Calculated properties

r2SCAN meta-GGA run on Mg2Rh4GaGe (P4/mmm) finished: formation enthalpy = -0.71 eV/atom
r2SCAN+U+rVV10 run on Ni2Ge(BO3)2 (R-3) finished: formation enthalpy = -1.74 eV/atom
PET-MAD-S 1.6 (machine-learned potential) run on Zr2PdH2 (I4/mmm) finished: formation enthalpy = -0.58 eV/atom
r2SCAN+U run on LiMn3(HSeO3)6(SeO3)2 (R-3) finished: formation enthalpy = -1.21 eV/atom